Calculations on ThTe<sub>3</sub> (P2<sub>1</sub>/m) with r2SCAN + spin-orbit coupling (remark: The undoped crystal's own electrons and holes change the coefficient by 10 μV/K or more up to 10¹⁹ per cm³ at 600 K and up to 10²⁰ at 900 K, and the second set's often at heavier doping and lower temperature too. Those values, of which some even have their sign reversed, hang on the gap, and on giving electrons and holes the same relaxation time. r2SCAN usually makes a gap too narrow) yield a undoped conductivity over relaxation time (third, 300 K) of 8e-05 ×10¹⁸ per Ω m s, a undoped conductivity over relaxation time (third, 600 K) of 0.021 ×10¹⁸ per Ω m s and a undoped conductivity over relaxation time (third, 900 K) of 0.14 ×10¹⁸ per Ω m s.
Calculations on Ti2AuAg (Pmma) with PET-OMAD-S (machine-learned potential) (remark: without LO-TO splitting) yield a highest zone-center phonon frequency of 285 cm⁻¹.
With HISS+SOC, we obtain for the (10-11) surface of WN2 (P6422) (11.9 Å film) a calculated band gap of 0.86 eV.
Calculations on Ru<sub>5</sub>FeTi<sub>6</sub> (Immm) with DFT (r2SCAN) yield a volume of 14.2 Å³ per atom.